r2SCAN+U gives Cs2NiU3O12 in R-3m, No. 166 a total spin moment of 0.00 μB/formula unit. r2SCAN+rVV10 predicts that NiCrTe2 in P21/c, No. 14 has a total spin moment of 0.00 μB/formula unit. DFT (r2SCAN) gives SmHfF7 in P21, No. 4 (remark: 4f moments left out) a total spin moment of 0.00 μB/formula unit. DFT (r2SCAN) predicts that Mg2GeO4 in P-3m1, No. 164 has a total spin moment of 0.00 μB/formula unit. hybrid DFT (HSE06) predicts that Co3InN in Pm-3m, No. 221 has a total spin moment of 3.14 μB/formula unit. r2SCAN+U+rVV10 predicts that Cu2MnBr8 in P-1 has a total spin moment of 0.00 μB/formula unit. DFT (r2SCAN) gives Cs2PtAs4 in P42/mmc, No. 131 a total spin moment of 0.00 μB/formula unit. r2SCAN+rVV10 gives Li2MgAs2 in Cmc21 a total spin moment of 0.00 μB/formula unit. hybrid DFT (HSE06) gives IrNiFe2Ag3 in Cm, No. 8 (remark: another spin order may be lower) a total spin moment of 8.43 μB/formula unit. HISS gives Mo2InGaO8 in Imm2, No. 44 (remark: another spin order may be lower) a total spin moment of 2.00 μB/formula unit. r2SCAN+rVV10 predicts that Y4IrTe2Se in P2/m, No. 10 has a total spin moment of 0.00 μB/formula unit. DFT (r2SCAN) predicts that RuCoSi2 in P21, No. 4 (remark: other calculations of this phase find no net moment) has a total spin moment of 1.00 μB/formula unit. DFT (r2SCAN) gives BaY2SnSe6 in C2/m, No. 12 a total spin moment of 0.00 μB/formula unit. DFT (r2SCAN) predicts that Co5PdCu2O2 in I4/mmm, No. 139 (remark: another spin order may be lower) has a total spin moment of 7.91 μB/formula unit. hybrid DFT (HSE06) predicts that SrSiF6 in R-3m, No. 166 has a total spin moment of 0.00 μB/formula unit. DFT (PBEsol) predicts that Co7Al in Fm-3m, No. 225 has a total spin moment of 9.68 μB/formula unit. hybrid DFT (HSE06) predicts that MnFe2PtNi4 in P4/mmm, No. 123 (remark: another spin order may be lower) has a total spin moment of 13.46 μB/formula unit. DFT (r2SCAN) gives SnGe2 in Imma, No. 74 a total spin moment of 0.00 μB/formula unit. DFT (r2SCAN) predicts that CrPt5 in P4/mmm, No. 123 (remark: another spin order may be lower) has a total spin moment of 2.37 μB/formula unit. DFT (r2SCAN) gives CsBe2(BO3)F2 in R32 a total spin moment of 0.00 μB/formula unit. DFT (r2SCAN) predicts that ZrGeO in Cmcm, No. 63 has a total spin moment of 0.00 μB/formula unit. r2SCAN+rVV10 gives BiSb3S6 in P21/m, No. 11 a total spin moment of 0.00 μB/formula unit. r2SCAN+rVV10 gives GdAuTe2 in P-421m, No. 113 (remark: the magnetic order is undecided) a total spin moment of 0.00 μB/formula unit. HSE06+D3 predicts that NaGeN in R3m, No. 160 has a total spin moment of 0.00 μB/formula unit. DFT (LDA) predicts that NiPt in R-3m, No. 166 has a total spin moment of 0.88 μB/formula unit. DFT (PBEsol) predicts that Gd2Fe2I in P63/mmc (remark: the magnetic order is undecided) has a total spin moment of 12.44 μB/formula unit. hybrid DFT (HSE06) predicts that Mn2W in C2/m, No. 12 (remark: another spin order may be lower) has a total spin moment of 7.00 μB/formula unit. DFT (r2SCAN) predicts that NiTi4S8 in C2/m has a total spin moment of 0.00 μB/formula unit. revPBE predicts that Mg3FeSi2O8 in Pmc21, No. 26 (remark: other calculations of this phase find no net moment) has a total spin moment of 4.00 μB/formula unit. r2SCAN+U predicts that FeSbO4 in I41md, No. 109 has a total spin moment of 0.00 μB/formula unit. rev-vdW-DF2 gives CoNiCl6 in P-31m, No. 162 (remark: another spin order may be lower) a total spin moment of 1.00 μB/formula unit. hybrid DFT (HSE06) predicts that Sr2YFe3O9 in P-3m1 (remark: another spin order may be lower) has a total spin moment of 12.98 μB/formula unit.